At the r2SCAN level, the (01-12) surface of Ba3Ru2IrO9 [R-3m] (ending in half a plane of O over BaO) shows a surface energy of 1.04 J/m^2.